First-principles data

Formula, Space group, Functional, Remark, Result
Pd(111)/GaGeTe(0001), -, r2SCAN+rVV10 with HSE06 band edges, this method failed a lab check: a barrier's change between two metals on one substrate, electron injection barrier 0.60 eV; hole injection barrier 0.20 eV
Ca2PtSe, P4/mmm, DFT-r2SCAN, doubtful: two programs disagree under PBEsol, E_form -1.48 eV/atom
CaLaCuSe2S, Cmcm, r2SCAN+SOC, -, thermopower of the undoped material at 900 K assuming DOS-proportional scattering -767 μV/K
Nb4V3Mo4, C2/m, DFT-r2SCAN, -, mean Bader basin volume V_Bader of Nb 16.0 Å3; mean Bader basin volume V_Bader of V 12.1 Å3; mean Bader basin volume V_Bader of Mo 18.4 Å3
As5Se68S27 glass (at.%), -, r2SCAN+rVV10, a learned potential made the glass; this method failed its lab check; its conductivities tend to be low, κ_AF at 100 K 0.119 W/(m K); κ_AF at 150 K 0.124 W/(m K); κ_AF at 200 K 0.125 W/(m K); κ_AF at 250 K 0.126 W/(m K); κ_AF at 400 K 0.127 W/(m K); κ_AF at 500 K 0.128 W/(m K)
NaSrCeBr6, P-31c, r2SCAN+U shifted to the HSE06 gap, -, "direct optical absorption onset E_onset at 1 μm⁻¹ 6.15 eV; calculated onset energy in excess of the band gap E_g 1.32 eV; direct optical absorption onset E_onset at 10 μm⁻¹ 7.06 eV; α at 589 nm (direct transitions only) 0.00 per μm; ideal solar cell efficiency η (thickness L = 0.5 μm, direct absorption) 0.0 %"
Fm-3m MnS(100) on P-1 HfZrO4(001) [baddeleyite (001)], -, r2SCAN+rVV10, -, work of separation W_sep 1.57 J m-2; d_min (film–substrate) 2.02 Å; interfacial dipole -0.201 eV
YSiTe3, P-31m, r2SCAN+rVV10, -, average phonon frequency of the Y atoms 132 1/cm; average phonon frequency of the Si atoms 331 1/cm; average phonon frequency of the Te atoms 99 1/cm